1. PtAg2Au5 in No. 55: r2SCAN meta-GGA E_hull 5 meV atom⁻¹, cohesive energy (E_coh) 3.62 eV per atom, electronic DOS g(E_F) 0.28 per eV per atom, Sommerfeld constant without mass enhancement 5.20 mJ/(mol K²), density 16.96 g cm⁻³, formation enthalpy with spin-orbit coupling -0.047 eV per atom
2. Mn2CrTe4 in Imma: r2SCAN+rVV10 E_hull 53 meV atom⁻¹, cohesive energy (E_coh) 3.40 eV per atom, electronic DOS g(E_F) 0.33 per eV per atom, Sommerfeld constant without mass enhancement 5.53 mJ/(mol K²), density 6.24 g cm⁻³, formation enthalpy with spin-orbit coupling -0.439 eV per atom
3. Y2MgGa9 in P4/mmm: r2SCAN meta-GGA E_hull 75 meV atom⁻¹, cohesive energy (E_coh) 3.32 eV per atom, electronic DOS g(E_F) 0.38 per eV per atom, Sommerfeld constant without mass enhancement 10.8 mJ/(mol K²), density 6.14 g cm⁻³
4. Mg2Rh3In5 in C2/c: r2SCAN meta-GGA E_hull 90 meV atom⁻¹, cohesive energy (E_coh) 3.55 eV per atom, electronic DOS g(E_F) 0.28 per eV per atom, Sommerfeld constant without mass enhancement 6.7 mJ/(mol K²), density 7.86 g cm⁻³
5. FeCo5 in No. 164: r2SCAN meta-GGA E_hull 9 meV atom⁻¹, cohesive energy (E_coh) 4.78 eV per atom, electronic DOS g(E_F) 0.77 per eV per atom, Sommerfeld constant without mass enhancement 10.86 mJ/(mol K²), density 8.73 g cm⁻³
6. Sc3Ru3AsP2 in No. 189: r2SCAN meta-GGA E_hull 53 meV atom⁻¹, cohesive energy (E_coh) 5.69 eV per atom, electronic DOS g(E_F) 0.33 per eV per atom, Sommerfeld constant without mass enhancement 6.93 mJ/(mol K²), density 6.91 g cm⁻³
7. Pd5AgTe in No. 123: r2SCAN meta-GGA E_hull 3 meV atom⁻¹, cohesive energy (E_coh) 3.85 eV per atom, electronic DOS g(E_F) 0.38 per eV per atom, Sommerfeld constant without mass enhancement 6.30 mJ/(mol K²), density 10.61 g cm⁻³, formation enthalpy with spin-orbit coupling -0.180 eV per atom
8. ZrNbAg2Ge4 in No. 99: r2SCAN meta-GGA E_hull 104 meV atom⁻¹, cohesive energy (E_coh) 4.44 eV per atom, electronic DOS g(E_F) 0.24 per eV per atom, Sommerfeld constant without mass enhancement 4.56 mJ/(mol K²), density 8.22 g cm⁻³
9. rock-salt europium(II) telluride (EuTe) in No. 225: r2SCAN+rVV10 E_hull 0.0 meV atom⁻¹, cohesive energy (E_coh) 4.42 eV per atom, electronic DOS g(E_F) 0.20 per eV per atom, Sommerfeld constant without mass enhancement 0.94 mJ/(mol K²), density 6.74 g cm⁻³, formation enthalpy with spin-orbit coupling -1.965 eV per atom; vs lab value: density = 6.48 g/cm³, formation enthalpy = -389.9 kJ/mol (rock-salt, 298 K)
10. Sr3AgSn3 in No. 12: r2SCAN meta-GGA E_hull 3 meV atom⁻¹, cohesive energy (E_coh) 3.28 eV per atom, electronic DOS g(E_F) 0.26 per eV per atom, Sommerfeld constant without mass enhancement 4.34 mJ/(mol K²), density 5.44 g cm⁻³, formation enthalpy with spin-orbit coupling -0.701 eV per atom
11. VAlGe in No. 129: r2SCAN meta-GGA E_hull 22 meV atom⁻¹, cohesive energy (E_coh) 4.32 eV per atom, electronic DOS g(E_F) 0.52 per eV per atom, Sommerfeld constant without mass enhancement 3.69 mJ/(mol K²), density 5.43 g cm⁻³
12. Cs3HgBr6 in No. 36: r2SCAN+rVV10 E_hull 69 meV atom⁻¹, cohesive energy (E_coh) 2.56 eV per atom, electronic DOS g(E_F) 0.04 per eV per atom, Sommerfeld constant without mass enhancement 1.0 mJ/(mol K²), density 4.38 g cm⁻³, formation enthalpy with spin-orbit coupling -1.365 eV per atom
13. Mg3Cu8Ag in No. 156: r2SCAN meta-GGA E_hull 10 meV atom⁻¹, cohesive energy (E_coh) 3.35 eV per atom, electronic DOS g(E_F) 0.33 per eV per atom, Sommerfeld constant without mass enhancement 9.2 mJ/(mol K²), density 6.89 g cm⁻³
14. Ca2MgIr2 in No. 15: r2SCAN meta-GGA E_hull 49 meV atom⁻¹, cohesive energy (E_coh) 4.42 eV per atom, electronic DOS g(E_F) 0.48 per eV per atom, Sommerfeld constant without mass enhancement 5.65 mJ/(mol K²), density 7.47 g cm⁻³, formation enthalpy with spin-orbit coupling -0.376 eV per atom
15. Pr6Fe13Hg in I4/mcm: r2SCAN meta-GGA E_hull 34 meV atom⁻¹, electronic DOS g(E_F) 0.77 per eV per atom, Sommerfeld constant without mass enhancement 36.2 mJ/(mol K²), density 7.52 g cm⁻³, total magnetic moment without the 4f contribution 30.62 μB per formula unit, formation enthalpy with spin-orbit coupling -0.031 eV per atom
16. EuYPd2 in Amm2: r2SCAN meta-GGA E_hull 26 meV atom⁻¹, cohesive energy (E_coh) 4.41 eV per atom, electronic DOS g(E_F) 0.68 per eV per atom, Sommerfeld constant without mass enhancement 6.44 mJ/(mol K²), density 8.02 g cm⁻³
17. LaCoP2 in No. 129: r2SCAN meta-GGA E_hull 132 meV atom⁻¹, cohesive energy (E_coh) 4.89 eV per atom, electronic DOS g(E_F) 0.39 per eV per atom, Sommerfeld constant without mass enhancement 3.72 mJ/(mol K²), density 5.95 g cm⁻³
18. Sc2Pt2Al in No. 15: r2SCAN meta-GGA E_hull 81 meV atom⁻¹, cohesive energy (E_coh) 5.79 eV per atom, electronic DOS g(E_F) 0.57 per eV per atom, Sommerfeld constant without mass enhancement 6.75 mJ/(mol K²), density 9.22 g cm⁻³, formation enthalpy with spin-orbit coupling -1.178 eV per atom
19. YMg4Pt5 in No. 123: r2SCAN meta-GGA E_hull 62 meV atom⁻¹, cohesive energy (E_coh) 4.87 eV per atom, electronic DOS g(E_F) 0.26 per eV per atom, Sommerfeld constant without mass enhancement 6.1 mJ/(mol K²), density 11.51 g cm⁻³, formation enthalpy with spin-orbit coupling -0.896 eV per atom
20. Ta5Mo4 in No. 139: r2SCAN meta-GGA E_hull 21 meV atom⁻¹, cohesive energy (E_coh) 7.09 eV per atom, electronic DOS g(E_F) 0.64 per eV per atom, Sommerfeld constant without mass enhancement 13.50 mJ/(mol K²), density 14.13 g cm⁻³, formation enthalpy with spin-orbit coupling -0.171 eV per atom
21. Sr2FeCuSn4 in No. 38: r2SCAN meta-GGA E_hull 96 meV atom⁻¹, cohesive energy (E_coh) 3.51 eV per atom, electronic DOS g(E_F) 0.41 per eV per atom, Sommerfeld constant without mass enhancement 7.84 mJ/(mol K²), density 6.18 g cm⁻³, formation enthalpy with spin-orbit coupling -0.364 eV per atom
22. Sr2RuZn6 in No. 164: r2SCAN meta-GGA E_hull 91 meV atom⁻¹, cohesive energy (E_coh) 2.21 eV per atom, electronic DOS g(E_F) 0.48 per eV per atom, Sommerfeld constant without mass enhancement 10.26 mJ/(mol K²), density 6.21 g cm⁻³
23. TaMnPt2 in No. 139: r2SCAN meta-GGA E_hull 37 meV atom⁻¹, cohesive energy (E_coh) 6.32 eV per atom, electronic DOS g(E_F) 0.31 per eV per atom, Sommerfeld constant without mass enhancement 2.88 mJ/(mol K²), density 17.05 g cm⁻³, formation enthalpy with spin-orbit coupling -0.680 eV per atom
24. La2NiPt in No. 11: r2SCAN meta-GGA E_hull 6 meV atom⁻¹, cohesive energy (E_coh) 5.31 eV per atom, electronic DOS g(E_F) 0.78 per eV per atom, Sommerfeld constant without mass enhancement 7.36 mJ/(mol K²), density 9.15 g cm⁻³, formation enthalpy with spin-orbit coupling -0.751 eV per atom
25. Sr2Pt3AuAl4 in No. 115: r2SCAN meta-GGA E_hull 45 meV atom⁻¹, cohesive energy (E_coh) 4.80 eV per atom, electronic DOS g(E_F) 0.50 per eV per atom, Sommerfeld constant without mass enhancement 11.7 mJ/(mol K²), density 8.79 g cm⁻³, formation enthalpy with spin-orbit coupling -0.951 eV per atom
26. MgCu4P2 in No. 136: r2SCAN meta-GGA E_hull 10 meV atom⁻¹, cohesive energy (E_coh) 3.70 eV per atom, electronic DOS g(E_F) 0.14 per eV per atom, Sommerfeld constant without mass enhancement 2.38 mJ/(mol K²), density 5.97 g cm⁻³
27. La12Co5Ir in No. 12: r2SCAN+rVV10 E_hull 117 meV atom⁻¹, cohesive energy (E_coh) 4.66 eV per atom, electronic DOS g(E_F) 1.00 per eV per atom, Sommerfeld constant without mass enhancement 42.5 mJ/(mol K²), density 6.55 g cm⁻³, formation enthalpy with spin-orbit coupling -0.026 eV per atom
28. Sr3Zn9Al2 in No. 71: r2SCAN meta-GGA E_hull 57 meV atom⁻¹, cohesive energy (E_coh) 2.07 eV per atom, electronic DOS g(E_F) 0.38 per eV per atom, Sommerfeld constant without mass enhancement 12.5 mJ/(mol K²), density 5.33 g cm⁻³
29. SrCuAs2 in No. 129: r2SCAN meta-GGA E_hull 68 meV atom⁻¹, cohesive energy (E_coh) 3.52 eV per atom, electronic DOS g(E_F) 0.54 per eV per atom, Sommerfeld constant without mass enhancement 5.12 mJ/(mol K²), density 5.77 g cm⁻³
30. Y2CF in No. 10: r2SCAN meta-GGA E_hull 56 meV atom⁻¹, cohesive energy (E_coh) 5.97 eV per atom, electronic DOS g(E_F) 0.12 per eV per atom, Sommerfeld constant without mass enhancement 1.16 mJ/(mol K²), density 4.80 g cm⁻³
31. Fe6CoRu in No. 166: r2SCAN meta-GGA E_hull 34 meV atom⁻¹, cohesive energy (E_coh) 4.91 eV per atom, electronic DOS g(E_F) 0.48 per eV per atom, Sommerfeld constant without mass enhancement 8.96 mJ/(mol K²), density 8.56 g cm⁻³
32. La6Pd2Au in Immm: r2SCAN meta-GGA E_hull 45 meV atom⁻¹, cohesive energy (E_coh) 4.47 eV per atom, electronic DOS g(E_F) 0.93 per eV per atom, Sommerfeld constant without mass enhancement 19.62 mJ/(mol K²), density 7.65 g cm⁻³, formation enthalpy with spin-orbit coupling -0.560 eV per atom